BaZnGeO4 (P63) was studied in DFT (r2SCAN), where its Ba 5p orbital occupancy per atom equals 5.9, its band center ε_5p − E$_{VBM}$ of occupied Ba states equals -10.31 eV, its Zn 3d orbital occupancy per atom equals 9.9, its band center ε_3d − E$_{VBM}$ of occupied Zn states equals -3.92 eV, its Ge 4s orbital occupancy per atom equals 0.5 and its band center ε_4s − E$_{VBM}$ of occupied Ge states equals -6.59 eV.
Nd$_{2}$OSeF$_{2}$ (P6$_{3}$/m, hexagonal) was studied in DFT (r2SCAN), where its Nd 5d orbital occupancy per atom equals 1.3, its band center ε_5d − E$_{VBM}$ of occupied Nd states equals -3.46 eV, its O 2p orbital occupancy per atom equals 4.8, its band center ε_2p − E$_{VBM}$ of occupied O states equals -2.53 eV, its Se 4p orbital occupancy per atom equals 4.8 and its band center ε_4p − E$_{VBM}$ of occupied Se states equals -1.07 eV.
Within DFT (r2SCAN), LaLiSbH (P4/nmm, tetragonal) is found to have a La 5d orbital occupancy per atom of 1.9, a La 4f orbital occupancy per atom of 0.2, a band center ε_4f − E$_{VBM}$ of occupied La states of -2.09 eV, a Sb 5s orbital occupancy per atom of 1.5, a band center ε_5s − E$_{VBM}$ of occupied Sb states of -9.14 eV and a Sb 5p orbital occupancy per atom of 4.1.
Within DFT (r2SCAN), BiCeOSe$_{2}$ (P4/nmm, tetragonal) is found to have a Bi 6p orbital occupancy per atom of 2.1, a centre of gravity of the occupied Bi 6p states with respect to the Fermi energy of -4.26 eV, an O 2p orbital occupancy per atom of 4.7, a centre of gravity of the occupied O 2p states with respect to the Fermi energy of -4.31 eV, a Se 4p orbital occupancy per atom of 4.6 and a centre of gravity of the occupied Se 4p states with respect to the Fermi energy of -3.08 eV.
Within DFT (r2SCAN), Ga$_{2}$Pd$_{5}$Ca$_{3}$ (P4/mbm, tetragonal) is found to have a Pd 4d orbital occupancy per atom of 9.5, a centre of gravity of the occupied Pd 4d states with respect to the Fermi energy of -3.10 eV, a Ga 4s orbital occupancy per atom of 1.3, a centre of gravity of the occupied Ga 4s states with respect to the Fermi energy of -6.79 eV, a Ga 4p orbital occupancy per atom of 2.4 and a centre of gravity of the occupied Ga 4p states with respect to the Fermi energy of -3.18 eV.
Within DFT (r2SCAN), CaSiF6·2H2O (P21/c, #14) is found to have a F 2p orbital occupancy per atom of 5.7 and a band center ε_2p − E$_{VBM}$ of occupied F states of -2.35 eV.
SnGe (P63mc) was studied in DFT (r2SCAN), where its Sn 5s orbital occupancy per atom equals 1.3, its centre of gravity of the occupied Sn 5s states with respect to the Fermi energy equals -8.12 eV, its Sn 5p orbital occupancy per atom equals 2.4, its centre of gravity of the occupied Sn 5p states with respect to the Fermi energy equals -3.66 eV, its Ge 4s orbital occupancy per atom equals 1.4 and its centre of gravity of the occupied Ge 4s states with respect to the Fermi energy equals -9.16 eV.
Within r²SCAN+U, CaMn(SeO4)2 (I-4m2) is found to have a Mn 3d orbital occupancy per atom of 5.1, a band center ε_3d − E$_{VBM}$ of occupied Mn states of -1.45 eV, a Se 4p orbital occupancy per atom of 1.4, a band center ε_4p − E$_{VBM}$ of occupied Se states of -5.56 eV, an O 2p orbital occupancy per atom of 5.0 and a band center ε_2p − E$_{VBM}$ of occupied O states of -2.37 eV.
SrTe$_{3}$ (Pnma, orthorhombic) was studied in r²SCAN+rVV10, where its Te 5s orbital occupancy per atom equals 1.9, its band center ε_5s − E$_{VBM}$ of occupied Te states equals -10.45 eV, its Te 5p orbital occupancy per atom equals 4.5 and its band center ε_5p − E$_{VBM}$ of occupied Te states equals -2.00 eV.
Within DFT (r2SCAN), HfSc$_{3}$Li$_{3}$S$_{8}$ (R$\bar{3}$m, rhombohedral) is found to have a Sc 3d orbital occupancy per atom of 1.6, a Hf 5d orbital occupancy per atom of 2.6, a S 3p orbital occupancy per atom of 4.9 and a band center ε_3p − E$_{VBM}$ of occupied S states of -2.16 eV.
AlInHf$_{4}$C$_{2}$ (P$\bar{3}$m1, trigonal) was studied in DFT (r2SCAN), where its Hf 5d orbital occupancy per atom equals 2.9, its centre of gravity of the occupied Hf 5d states with respect to the Fermi energy equals -2.71 eV, its In 5s orbital occupancy per atom equals 1.1, its centre of gravity of the occupied In 5s states with respect to the Fermi energy equals -5.47 eV, its In 5p orbital occupancy per atom equals 2.3 and its centre of gravity of the occupied In 5p states with respect to the Fermi energy equals -2.64 eV.
MnN (P63/mmc) was studied in DFT (r2SCAN), where its Mn 3d orbital occupancy per atom equals 5.2, its centre of gravity of the occupied Mn 3d states with respect to the Fermi energy equals -3.89 eV, its N 2p orbital occupancy per atom equals 4.3 and its centre of gravity of the occupied N 2p states with respect to the Fermi energy equals -5.03 eV.
BiYO$_{2}$Br$_{2}$ (P4mm, tetragonal) was studied in r²SCAN+rVV10, where its O 2p orbital occupancy per atom equals 4.9, its band center ε_2p − E$_{VBM}$ of occupied O states equals -2.58 eV, its Br 4p orbital occupancy per atom equals 5.4 and its band center ε_4p − E$_{VBM}$ of occupied Br states equals -1.56 eV.
Within DFT (r2SCAN), InPdPr (P$\bar{6}$2m, hexagonal) is found to have an In 5p orbital occupancy per atom of 2.1 and a centre of gravity of the occupied In 5p states with respect to the Fermi energy of -2.14 eV.
Within DFT (r2SCAN), Y2WO3(SeO3)3 (P-1) is found to have an Y 4d orbital occupancy per atom of 1.1, a band center ε_4d − E$_{VBM}$ of occupied Y states of -3.41 eV, a W 5d orbital occupancy per atom of 3.1, a band center ε_5d − E$_{VBM}$ of occupied W states of -4.14 eV, a Se 4p orbital occupancy per atom of 2.1 and a band center ε_4p − E$_{VBM}$ of occupied Se states of -4.84 eV.
Within DFT (r2SCAN), Sc$_{4}$CTe$_{2}$S (P2/m, monoclinic) is found to have a Sc 3d orbital occupancy per atom of 1.9, a centre of gravity of the occupied Sc 3d states with respect to the Fermi energy of -2.88 eV, a C 2p orbital occupancy per atom of 3.5, a centre of gravity of the occupied C 2p states with respect to the Fermi energy of -2.58 eV, a Te 5s orbital occupancy per atom of 1.7 and a centre of gravity of the occupied Te 5s states with respect to the Fermi energy of -12.02 eV.
Within r²SCAN+rVV10, chalcopyrite SnMgAs$_{2}$ (I$\bar{4}$2d, tetragonal) is found to have a Sn 5s orbital occupancy per atom of 1.3, a band center ε_5s − E$_{VBM}$ of occupied Sn states of -7.77 eV, a Sn 5p orbital occupancy per atom of 2.2, an As 4s orbital occupancy per atom of 1.7, a band center ε_4s − E$_{VBM}$ of occupied As states of -10.34 eV and an As 4p orbital occupancy per atom of 4.1.
Au$_{4}$Cu$_{2}$Ba$_{3}$ (C2/m, monoclinic) was studied in DFT (r2SCAN), where its Ba 5p orbital occupancy per atom equals 6.0, its centre of gravity of the occupied Ba 5p states with respect to the Fermi energy equals -14.02 eV, its Cu 3d orbital occupancy per atom equals 9.9, its centre of gravity of the occupied Cu 3d states with respect to the Fermi energy equals -2.60 eV, its Au 5d orbital occupancy per atom equals 9.8 and its centre of gravity of the occupied Au 5d states with respect to the Fermi energy equals -4.70 eV.
SnAgLa$_{3}$S$_{7}$ (P6$_{3}$, hexagonal) was studied in DFT (r2SCAN), where its Ag 4d orbital occupancy per atom equals 9.8, its band center ε_4d − E$_{VBM}$ of occupied Ag states equals -3.60 eV, its La 5d orbital occupancy per atom equals 1.7, its La 4f orbital occupancy per atom equals 0.2, its band center ε_4f − E$_{VBM}$ of occupied La states equals -1.37 eV and its Sn 5s orbital occupancy per atom equals 1.1.
AuPd$_{2}$AgF$_{8}$ (P$\bar{1}$, triclinic) was studied in r²SCAN+rVV10, where its Ag 4d orbital occupancy per atom equals 9.5, its band center ε_4d − E$_{VBM}$ of occupied Ag states equals -2.63 eV, its Pd 4d orbital occupancy per atom equals 8.3, its band center ε_4d − E$_{VBM}$ of occupied Pd states equals -1.62 eV, its Au 5d orbital occupancy per atom equals 9.2 and its band center ε_5d − E$_{VBM}$ of occupied Au states equals -2.70 eV.
Ni$_{3}$MnP$_{4}$O$_{16}$ (Pm, monoclinic) was studied in r²SCAN+U, where its O 2p orbital occupancy per atom equals 5.0 and its centre of gravity of the occupied O 2p states with respect to the Fermi energy equals -3.52 eV.
Sn$_{3}$YLa$_{4}$ (I4/mcm, tetragonal) was studied in DFT (r2SCAN), where its La 5d orbital occupancy per atom equals 2.1, its centre of gravity of the occupied La 5d states with respect to the Fermi energy equals -1.60 eV, its La 4f orbital occupancy per atom equals 0.1, its centre of gravity of the occupied La 4f states with respect to the Fermi energy equals -1.26 eV, its Y 4d orbital occupancy per atom equals 2.0 and its centre of gravity of the occupied Y 4d states with respect to the Fermi energy equals -1.43 eV.
Within DFT (r2SCAN), SrGa$_{3}$B$_{4}$O$_{12}$ (R32, rhombohedral) is found to have a Ga 4s orbital occupancy per atom of 0.5, a centre of gravity of the occupied Ga 4s states with respect to the Fermi energy of -6.81 eV, a Ga 4p orbital occupancy per atom of 0.8, a centre of gravity of the occupied Ga 4p states with respect to the Fermi energy of -4.59 eV, a B 2p orbital occupancy per atom of 1.0 and a centre of gravity of the occupied B 2p states with respect to the Fermi energy of -4.43 eV.
SrK$_{2}$F$_{6}$ (P$\bar{1}$, triclinic) was studied in DFT (r2SCAN), where its K 3p orbital occupancy per atom equals 6.0, its band center ε_3p − E$_{VBM}$ of occupied K states equals -9.44 eV, its F 2p orbital occupancy per atom equals 5.5 and its band center ε_2p − E$_{VBM}$ of occupied F states equals -1.10 eV.
Within r²SCAN+rVV10, HoPr$_{2}$Rb$_{3}$Te$_{6}$ (C2/m, monoclinic) is found to have a Rb 4p orbital occupancy per atom of 6.0, a band center ε_4p − E$_{VBM}$ of occupied Rb states of -11.05 eV, a Pr 5d orbital occupancy per atom of 1.8, a Ho 5d orbital occupancy per atom of 1.8, a Te 5s orbital occupancy per atom of 1.7 and a band center ε_5s − E$_{VBM}$ of occupied Te states of -9.91 eV.
Al$_{2}$Au$_{3}$Pd (C2/m, monoclinic) was studied in DFT (r2SCAN), where its Pd 4d orbital occupancy per atom equals 9.4, its centre of gravity of the occupied Pd 4d states with respect to the Fermi energy equals -3.81 eV, its Au 5d orbital occupancy per atom equals 9.7, its centre of gravity of the occupied Au 5d states with respect to the Fermi energy equals -5.02 eV, its Al 3p orbital occupancy per atom equals 2.3 and its centre of gravity of the occupied Al 3p states with respect to the Fermi energy equals -4.52 eV.
Within r²SCAN+rVV10, BiHgEuK (F$\bar{4}$3m, cubic) is found to have a K 3p orbital occupancy per atom of 6.0, a band center ε_3p − E$_{VBM}$ of occupied K states of -14.87 eV, a Eu 5d orbital occupancy per atom of 1.5, a Eu 4f orbital occupancy per atom of 6.9, a band center ε_4f − E$_{VBM}$ of occupied Eu states of -0.27 eV and a Hg 5d orbital occupancy per atom of 9.9.
Cs$_{3}$AcP$_{2}$O$_{8}$ (P2$_{1}$/m, monoclinic) was studied in DFT (r2SCAN), where its Cs 5p orbital occupancy per atom equals 5.9, its band center ε_5p − E$_{VBM}$ of occupied Cs states equals -6.60 eV, its Ac 6d orbital occupancy per atom equals 1.1, its band center ε_6d − E$_{VBM}$ of occupied Ac states equals -3.43 eV, its Ac 5f orbital occupancy per atom equals 0.4 and its band center ε_5f − E$_{VBM}$ of occupied Ac states equals -2.71 eV.
Ce2Ir3Si5 (Ibam) was studied in DFT (r2SCAN), where its Ce 5d orbital occupancy per atom equals 2.5, its centre of gravity of the occupied Ce 5d states with respect to the Fermi energy equals -3.09 eV, its Ce 4f orbital occupancy per atom equals 1.1, its centre of gravity of the occupied Ce 4f states with respect to the Fermi energy equals -0.56 eV, its Ir 5d orbital occupancy per atom equals 8.0 and its centre of gravity of the occupied Ir 5d states with respect to the Fermi energy equals -3.57 eV.
SnUTe$_{4}$ (Cmc2$_{1}$, orthorhombic) was studied in r²SCAN+rVV10, where its Te 5s orbital occupancy per atom equals 1.8, its band center ε_5s − E$_{VBM}$ of occupied Te states equals -10.89 eV, its Te 5p orbital occupancy per atom equals 4.2 and its band center ε_5p − E$_{VBM}$ of occupied Te states equals -2.41 eV.
V$_{4}$CuSe$_{8}$ (F$\bar{4}$3m, cubic) was studied in DFT (r2SCAN), where its Cu 3d orbital occupancy per atom equals 9.6, its centre of gravity of the occupied Cu 3d states with respect to the Fermi energy equals -2.20 eV, its V 3d orbital occupancy per atom equals 3.7, its centre of gravity of the occupied V 3d states with respect to the Fermi energy equals -1.98 eV, its Se 4p orbital occupancy per atom equals 4.5 and its centre of gravity of the occupied Se 4p states with respect to the Fermi energy equals -3.00 eV.
Zr4TiAl3 (Pmma) was studied in DFT (r2SCAN), where its Zr 4d orbital occupancy per atom equals 3.2, its centre of gravity of the occupied Zr 4d states with respect to the Fermi energy equals -1.63 eV, its Ti 3d orbital occupancy per atom equals 2.8, its centre of gravity of the occupied Ti 3d states with respect to the Fermi energy equals -1.09 eV, its Al 3p orbital occupancy per atom equals 2.3 and its centre of gravity of the occupied Al 3p states with respect to the Fermi energy equals -2.42 eV.